Sr3SiSe in #156 was studied in PET-OMat-S (machine-learned potential), where its unit cell volume (5 atoms) equals 177.5 Å³. Within r²SCAN, V2IrN in #194 is found to have a unit cell volume (8 atoms) of 89.68 Å³. Within r²SCAN, Y2PtZn2 in #12 is found to have a unit cell volume (20 atoms) of 425.0 Å³. brookite TiO2 in #61 was studied in rigid-ion Morse (force field), where its unit cell volume equals 259.5 Å³, its number of atoms in the cell equals 24 and its volume per atom equals 10.81 Å³.